Calculated properties

| formula | symmetry | system | method | (1/ρ)(dρ/dT) of the phonon-limited resistivity at room temperature in r2SCAN with any SOC correction [% per K] |
|---|---|---|---|---|
| La5SnTe4 | I4/m | - | Ziman's formula (on r²SCAN's electron-phonon coupling, with PBEsol's spin-orbit correction) | 0.345 |
| L10 PtCd | - | spin-orbit: if heavy | Ziman's formula (on r²SCAN's electron-phonon coupling, with PBEsol's spin-orbit correction) | 0.344 |